## KBaVF6 in P3m1
r2SCAN+U results
average atomic basin volume of potassium from Bader analysis: 17.5 Å^3
average atomic basin volume of barium from Bader analysis: 22.5 Å^3
average atomic basin volume of vanadium from Bader analysis: 7.6 Å^3
average atomic basin volume of fluorine from Bader analysis: 13.5 Å^3

## AgCoCr4Se8 in F-43m
r2SCAN results
average atomic basin volume of silver from Bader analysis: 21.7 Å^3
average atomic basin volume of cobalt from Bader analysis: 14.7 Å^3
average atomic basin volume of chromium from Bader analysis: 10.8 Å^3
average atomic basin volume of selenium from Bader analysis: 26.8 Å^3